We ran GGA-PBEsol on L12 TiIr3 [Pm-3m, #221] ((001) biaxial strain, ε = +2%) and found that its wavenumber of the lowest-lying optical phonon at the Brillouin zone centre (negative if imaginary) is 123.7 cm⁻¹.